With r²SCAN+rVV10, we obtain for amorphous 73GeO<sub>2</sub>-11SiO<sub>2</sub>-10ZnO-6TiO<sub>2</sub> (mol%) (remark: a learned potential made the glass; this method failed its lab check; its conductivities tend to be low) a thermal conductivity (Allen-Feldman, 600 K) of 0.693 W/mK.
With r²SCAN+rVV10, we obtain for amorphous 55.7SnO<sub>2</sub>-19Al<sub>2</sub>O<sub>3</sub>-17.7SiO<sub>2</sub>-7.6In<sub>2</sub>O<sub>3</sub> (mol%) (remark: a learned potential made the glass; this method failed its lab check; its conductivities tend to be low) a thermal conductivity (Allen-Feldman, 100 K) of 0.410 W/mK, a thermal conductivity (Allen-Feldman, 150 K) of 0.562 W/mK, a thermal conductivity (Allen-Feldman, 200 K) of 0.671 W/mK, a thermal conductivity (Allen-Feldman, 250 K) of 0.748 W/mK, a thermal conductivity (Allen-Feldman, 400 K) of 0.873 W/mK and a thermal conductivity (Allen-Feldman, 500 K) of 0.913 W/mK.
With r²SCAN+rVV10, we obtain for amorphous C62B38 at 3.042 g/cm³ (remark: a learned potential made the glass; the glass is under strong stress; this method failed its lab check; its conductivities tend to be low) a thermal conductivity (Allen-Feldman, 100 K) of 0.459 W/mK, a thermal conductivity (Allen-Feldman, 150 K) of 0.901 W/mK, a thermal conductivity (Allen-Feldman, 200 K) of 1.35 W/mK, a thermal conductivity (Allen-Feldman, 250 K) of 1.76 W/mK, a thermal conductivity (Allen-Feldman, 400 K) of 2.59 W/mK and a thermal conductivity (Allen-Feldman, 500 K) of 2.91 W/mK.
With r²SCAN+rVV10, we obtain for amorphous Si81N12O7 at 2.475 g/cm³ (remark: a learned potential made the glass; this method failed its lab check; its conductivities tend to be low) a thermal conductivity (Allen-Feldman, 600 K) of 0.831 W/mK.